Calculated properties

* Ti3WO8 (space group #71): DFT-HSE06 total magnetic moment per atom 0.17 μ_B/atom
* Ca3Ga11 (space group #71): r2SCAN+rVV10 total magnetic moment per atom 0.00 μ_B/atom